First-principles data

Formula  Space group  Functional  Remark  Result
Rb₃GaO₃  #12  r2SCANh  -  magnetic moment 0.00 μB per formula unit
MnRuF₆  #148  r2SCAN+U  -  net moment 0.00 μB/formula unit
CrCu₃Te₄  #215  MS-B86bl  other calculations of this phase find no net moment  total spin moment 1.06 μB/formula unit
Cs₂ZnSn  #141  DFT (r2SCAN)  -  total magnetic moment 0.00 μB per formula unit
MnInCl₃  #221  DFT (r2SCAN)  -  magnetic moment per formula unit 0.00 μB
manganous oxide  #8  hybrid DFT (HSE06)  -  magnetic moment per formula unit 0.00 μB
Fe₃Ni₅  #25  PBE+D2  another spin order may be lower  net magnetic moment 11.20 μB/formula unit
YSbBr6  R-3  r2SCAN+rVV10  -  magnetic moment per formula unit 0.00 μB